DFT results

Calculations on B1 zirconium(IV) carbide with GGA-PBEsol yield a cell volume V (Z = 4) of 101.9 Å³.

Calculations on Ba2ZrSnO6 in P4/mmm with PET-MAD-S 1.6 (machine-learned potential) yield a cell volume V of 145.0 Å³ and a number of atoms in the cell of 10.

Calculations on rubidium ferrite (RbFeO2) in Pna21 with r2SCAN+U+rVV10 yield a cell volume V of 269.8 Å³, a number of atoms in the cell of 16 and a volume per atom of 16.86 Å³.

With GGA-PBEsol, we obtain for Bi3Sb in Pm a cell volume V (Z = 1) of 134.0 Å³.

Calculations on CdZnO2 in R-3m with MACE-MPA-0 (machine-learned potential) yield a cell volume V (hexagonal axes, 12 atoms) of 141.8 Å³.

With AM05, we obtain for RhAg2Ga in P4/mmm a cell volume V of 60.41 Å³ and a number of atoms in the cell of 4.

Calculations on Y2Ag2TeSe3 in Cm with PET-MAD-S 1.6 (machine-learned potential) yield a cell volume V of 412.6 Å³ and a number of atoms in the cell of 16.

With r2SCAN+rVV10, we obtain for Y2SnSe4 in Cmc21 a cell volume V of 771.1 Å³, a number of atoms in the cell of 28 and a volume per atom of 27.54 Å³.